Computed values

Crystal & Space group & Case & Functional & Remark & Result \\
\hline
SbPO$_4$ & P2$_1$/m & S dopant on an O site, 2e Wyckoff site, (x, y, z) = (0.39, 0.25, 0.55) & r²SCAN+rVV10 with HSE06 band edges & further charges may be stable & transition level above valence band (+1/0) 1.08 eV; transition level below conduction band (+1/0) 4.38 eV \\
Ga$_2$AlN$_3$ & Imm2 & vacancy on the N sublattice, 4d site at (0, 0.16, 0.76) & HSE06 & - & transition level above valence band (0/-1) 3.55 eV; transition level below conduction band (0/-1) 0.22 eV \\
triclinic CaGe$_2$O$_5$ & - & Ge interstitial & DD-RSH-CAM & further charges may be stable & transition level above valence band (+4/+2) 3.76 eV; transition level below conduction band (+4/+2) 2.59 eV; transition level above valence band (+2/0) 4.86 eV; transition level below conduction band (+2/0) 1.49 eV \\
monoclinic ZrO2 & P21/c & Hf on Zr's site next to Y on Zr's site & PBE0 & - & transition level above valence band (+1/0) 0.68 eV; transition level above valence band (0/-1) 0.86 eV \\
Sr$_4$Se$_3$S & R-3m & interstitial H & HSE06 & - & transition level above valence band (+1/-1) 1.85 eV; transition level below conduction band (+1/-1) 1.25 eV \\
MgCd$_7$Te$_8$ & F-43m & In dopant on a Cd site, Wyckoff 4b, (x, y, z) = (0.5, 0.5, 0.5) & HSE06 & - & transition level above valence band (+1/0) 1.74 eV; transition level below conduction band (+1/0) 0.02 eV \\
SrLaAgSe$_2$S & Cmcm & interstitial H & r²SCAN+rVV10 with HSE06 band edges & - & transition level above valence band (+1/-1) 1.34 eV; transition level below conduction band (+1/-1) 0.97 eV \\
Zn3BeSe4 & P-43m & Al on Zn's site & r²SCAN with HSE06 band edges & further charges may be stable & transition level above valence band (+1/-1) 2.95 eV; transition level below conduction band (+1/-1) 0.04 eV \\
monoclinic HfO$_2$ & P2$_1$/c & N–Si defect pair (N$_{\mathrm{O}}$–Si$_{\mathrm{Hf}}$) & r2SCAN & N_O–Si_Hf(+5) can rearrange into a lower defect; N_O–Si_Hf(+4) has rearranged away from the named sites & transition level above valence band (+5/+4) -0.10 eV \\
amorphous Al$_{40}$O$_{60}$ & - & Sb dopant on an Al site, mean value for the sites sampled & r2SCAN & the same calculation in HSE06 failed its lab check; a learned potential made the glass & transition level above valence band (+2/+1) 1.58 eV; transition level above valence band (+1/0) 0.90 eV; transition level above valence band (0/-1) 4.05 eV; transition level above valence band (+2/0) 1.24 eV \\
Ba$_2$CaTeO$_6$ & Fm-3m & N dopant on an O site & r²SCAN with HSE06 band edges & - & transition level above valence band (+1/0) 1.33 eV; transition level below conduction band (+1/0) 3.89 eV; transition level above valence band (0/-1) 2.35 eV; transition level below conduction band (0/-1) 2.87 eV \\
amorphous TiO2 & - & Ti vacancy, mean over sites & HSE06 & this method failed its lab check; a learned potential made the glass & transition level above valence band (-2/-3) 2.69 eV; transition level below conduction band (-2/-3) 1.55 eV; transition level above valence band (-3/-4) 1.49 eV; transition level below conduction band (-3/-4) 2.75 eV; transition level above valence band (-2/-4) 2.09 eV; transition level below conduction band (-2/-4) 2.15 eV \\
Na$_2$PbI$_4$ & Cmmm & interstitial H & DD-RSH-CAM & further charges may be stable & transition level above valence band (+1/-1) 2.24 eV; transition level below conduction band (+1/-1) 2.15 eV \\
BeZnSi$_2$As$_4$ & I-4 & Li dopant on a Zn site & HSE06 & - & transition level above valence band (0/-1) 0.05 eV; transition level below conduction band (0/-1) 1.71 eV \\
Sr$_2$GaSbO$_6$ & I4/m & Ga on the Sb site & r²SCAN with HSE06 band edges & - & transition level above valence band (-1/-2) 1.32 eV; transition level below conduction band (-1/-2) 1.91 eV \\
CaCu$_2$O$_4$ & I4$_1$/a & interstitial H & r²SCAN with HSE06 band edges & - & transition level above valence band (+1/0) 2.04 eV; transition level below conduction band (+1/0) 0.22 eV \\